Simulation summary

rhombohedral CdGaSbS [No. 160], hole transport by HSE06+SOC -> peak relaxation-time-normalized power factor at room temperature 3.5 ×10¹⁰ W/(m K² s), peak relaxation-time-normalized power factor at 600 K 9.5 ×10¹⁰ W/(m K² s), peak relaxation-time-normalized power factor at 900 K 19 ×10¹⁰ W/(m K² s)